Q: What does r2SCAN+U+rVV10 give for CsNiI3 in P63/mmc?
A: The electron density of states mass is 5.4 m_e, the effective density of conduction states at 300 K is 3.2e+20 per cm³, the distance to the next conduction band of its spin is 0.00 eV, the hole mass is 1.1 m_e, the hole density of states mass is 1.0 m_e and the effective density of valence states at 300 K is 2.6e+19 per cm³.

Task: estimate the r2SCAN+rVV10 result for Na2TmSbTe4 in P2/m, monoclinic.
Answer: electron density of states mass 0.27 m_e, effective density of conduction states at 300 K 3.5e+18 per cm³, distance to the next conduction band 0.79 eV, hole mass 0.35 m_e, hole density of states mass 0.47 m_e and effective density of valence states at 300 K 8.1e+18 per cm³

Task: estimate the r2SCAN+rVV10 result for C8H5Cl2NO2S4 in P-1, triclinic.
Answer: electron density of states mass 8.9 m_e, effective density of conduction states at 300 K 6.6e+20 per cm³, distance to the next conduction band 0.00 eV, hole mass 3.6 m_e, hole density of states mass 4.2 m_e and effective density of valence states at 300 K 2.1e+20 per cm³

Q: What does r2SCAN+rVV10 give for Si2C2H3Cl5 in P-1?
A: The electron density of states mass is 1.2 m_e, the effective density of conduction states at 300 K is 3.1e+19 per cm³, the distance to the next conduction band is 0.25 eV, the hole mass is 3.0 m_e, the hole density of states mass is 3.4 m_e and the effective density of valence states at 300 K is 1.6e+20 per cm³.

Task: estimate the r2SCAN+rVV10 result for C12H8N2O5 in C2/c, monoclinic.
Answer: electron density of states mass 5.2 m_e, effective density of conduction states at 300 K 3e+20 per cm³, distance to the next conduction band 0.00 eV, hole mass 3.1 m_e, hole density of states mass 3.9 m_e and effective density of valence states at 300 K 1.9e+20 per cm³

Task: estimate the r²SCAN result for LiNbAs2O6 in C2, monoclinic.
Answer: electron density of states mass 9.2 m_e, effective density of conduction states at 300 K 7e+20 per cm³, distance to the next conduction band 0.00 eV, hole mass 4.4 m_e, hole density of states mass 7.4 m_e and effective density of valence states at 300 K 5.1e+20 per cm³

Task: estimate the r²SCAN result for Cm5Tc2O12 in C2/m, monoclinic.
Answer: electron density of states mass 15 m_e, effective density of conduction states at 300 K 1.5e+21 per cm³, distance to the next conduction band of its spin 1.01 eV, hole mass 6.4 m_e, hole density of states mass 7.8 m_e and effective density of valence states at 300 K 5.5e+20 per cm³

Task: estimate the r²SCAN result for CuAlCr4S8 in F-43m, cubic.
Answer: electron density of states mass 0.77 m_e, effective density of conduction states at 300 K 1.7e+19 per cm³, distance to the next conduction band of its spin 0.24 eV, hole mass 2.9 m_e, hole density of states mass 6.3 m_e and effective density of valence states at 300 K 4e+20 per cm³

Task: estimate the r²SCAN result for Ba2SmSbO6 in Fm-3m, cubic.
Answer: electron density of states mass 0.40 m_e, effective density of conduction states at 300 K 6.3e+18 per cm³, distance to the next conduction band 0.31 eV, hole mass 2.4 m_e, hole density of states mass 7.7 m_e and effective density of valence states at 300 K 5.3e+20 per cm³

Task: estimate the r2SCAN+U result for orthorhombic NdCoO3 in Pnma.
Answer: electron density of states mass 4.7 m_e, effective density of conduction states at 300 K 2.6e+20 per cm³, distance to the next conduction band 0.00 eV, hole mass 3.6 m_e, hole density of states mass 6.5 m_e and effective density of valence states at 300 K 4.1e+20 per cm³

Task: estimate the r2SCAN+rVV10 result for Cd3GeBr8 in R-3m, rhombohedral.
Answer: electron density of states mass 0.33 m_e, effective density of conduction states at 300 K 4.7e+18 per cm³, distance to the next conduction band 0.37 eV, hole mass 2.0 m_e, hole density of states mass 6.8 m_e and effective density of valence states at 300 K 4.5e+20 per cm³

Task: estimate the r²SCAN result for LiAuF2 in R-3m, rhombohedral.
Answer: electron density of states mass 1.7 m_e, effective density of conduction states at 300 K 5.3e+19 per cm³, distance to the next conduction band 4.31 eV, hole mass 0.72 m_e, hole density of states mass 3.1 m_e and effective density of valence states at 300 K 1.3e+20 per cm³

Task: estimate the r²SCAN result for Ca5Al2P6 in Pbam.
Answer: electron density of states mass 0.81 m_e, effective density of conduction states at 300 K 1.8e+19 per cm³, distance to the next conduction band 0.00 eV, hole mass 0.65 m_e, hole density of states mass 2.8 m_e and effective density of valence states at 300 K 1.2e+20 per cm³

Task: estimate the r2SCAN+rVV10 result for Rb3Ce2AcS6 in C2/m, monoclinic.
Answer: electron density of states mass 5.4 m_e, effective density of conduction states at 300 K 3.1e+20 per cm³, distance to the next conduction band of its spin 0.00 eV, hole density of states mass 30 m_e, effective density of valence states at 300 K 4.2e+21 per cm³ and distance to the next valence band of its spin 2.03 eV

Q: What does r2SCAN+rVV10 give for Tl2SrBe2F8 in C2, monoclinic?
A: The electron density of states mass is 3.6 m_e, the effective density of conduction states at 300 K is 1.7e+20 per cm³, the distance to the next conduction band is 0.95 eV, the hole mass is 4.3 m_e, the hole density of states mass is 11 m_e and the effective density of valence states at 300 K is 8.6e+20 per cm³.

Task: estimate the r2SCAN+rVV10 result for K2BaCdBr6 in R3.
Answer: electron density of states mass 0.49 m_e, effective density of conduction states at 300 K 8.6e+18 per cm³, distance to the next conduction band 1.52 eV, hole mass 8.1 m_e, hole density of states mass 15 m_e and effective density of valence states at 300 K 1.5e+21 per cm³